1. tetragonal Cu2GeSe4 (I-42m): r²SCAN formation energy per atom -0.22 eV atom⁻¹
2. orthorhombic GeS, freestanding sheet, 1-layer slab: rSCAN (remark: doubtful) directionally averaged hole effective mass (harmonic mean) 0.755 m_e
3. rhombohedral lithium indium oxide Li3InO3 (R-3): r²SCAN computed bandgap energy 3.80 eV
4. tetragonal barium zinc antimonide Ba2Zn2Sb3 (I4/mmm): r2SCAN+rVV10, from the optical spectrum intraband plasma frequency 2.86 eV
5. cubic LiI, +1% [001] uniaxial strain: PBE+SOC strain energy 0.211 meV per atom, uniaxial stress (+ tensile, − compressive) 0.243 GPa
6. cubic BP: GFN1-xTB (tight binding) conduction-band effective mass 0.52 m_e [measured: electron mass = 0.67 m_e (zincblende, 300 K)]
7. LaYRu6B4 (P6/mmm): r2SCAN+rVV10 D(E) averaged from about 0.4 eV below to about 0.4 eV above EF 0.678 states/eV per atom
8. CaAl2Si2-type BaMg2As2: PBEsol theoretical density 4.221 g/cm³, mean nearest-neighbor separation 2.822 Å, a 4.464 Å, c 7.655 Å, average of the 4 shortest interatomic distances from the Mg site 2.704 Å
9. rhombohedral zirconium mercury hydride ZrHgH2 (R-3m): r²SCAN computed bandgap energy 0.00 eV
10. monoclinic Mn2SeTe (P2/m), +3% [001] uniaxial strain: r²SCAN longest center-to-vertex distance in the Se coordination polyhedron 2.902 Å, average lateral strain -0.640 %
11. cubic PdSiAs (P213): r2SCAN+rVV10 total magnetic moment per atom 0.00 Bohr magnetons per atom
12. cubic hafnium indium carbide Hf3InC (Pm-3m): r²SCAN width of the hyperbolic energy window 0.00 eV, C*ab 11, L* value 73, a* value -1, CIELAB b* -11, minimum plasma frequency over polarization directions 3.48 eV
13. alpha-SnS(110), film 7.6 angstroms in thickness: MS2 surface ionization potential 5.18 eV [measured: SnS (Pnma): surface ionisation energy = 4.71 eV (single crystal, 300 K, XPS)]
14. trigonal RbNi(SO4)2 (P-3): r2SCAN+U highest magnetic moment on any atom 1.42 μ_B, saturation magnetisation μ_0M_s 0.00 T, energy of the lowest non-ferromagnetic order relative to the ferromagnetic state -2 meV per magnetic atom
15. Cs2MgSn4 (F-43m): r²SCAN theoretical density 4.35 g/cm³, cohesive energy 2.56 eV atom⁻¹
16. orthorhombic barium magnesium selenide BaMgSe2 (Cmc21): r2SCAN+rVV10 volume 32.0 Å^3/atom